DFT results

tetragonal Al₂(CN₂)C in P4̄m2
functional: evGW0 from r2SCAN
smallest direct gap from eigenvalue self-consistent GW0: 4.07 eV